Q: What does r2SCAN-L give for the K-Tl-Zn-Bi compound KTlZn$_{2}$Bi$_{2}$ [P$\bar{3}$m1, no. 164]?
A: The volume is 33 Å³/atom.

Task: estimate the r2SCAN+rVV10 result for HfSSe [P2$_{1}$/m, no. 11].
Answer: electron mass (at 5° from the normal to the bc plane) 0.46 m_e, electron mass (along b) 0.61 m_e and electron mass (at 5° from c) 2.1 m_e

Task: estimate the r2SCAN result for CdSSeZn [P3m1, no. 156].
Answer: formation energy -0.8 eV/atom

Task: estimate the r2SCAN+U result for Ti2Si2O7 [C2/m].
Answer: electron effective mass 10.00 m_e